Task: estimate the DFT-LDA result for WMoN [R3m, no. 160].
Answer: average DOS within approximately ±0.2 eV of the Fermi level 0.537 states/eV per atom and average Fermi velocity 4.181 10⁵ m/s

Q: What does r²SCAN give for Na5NpO6 [C2/m]?
A: The density is 4.83 g/cm3, the energy above the lowest-energy combination of other phases is -40 meV/atom and the cohesive energy is 4.50 eV/atom.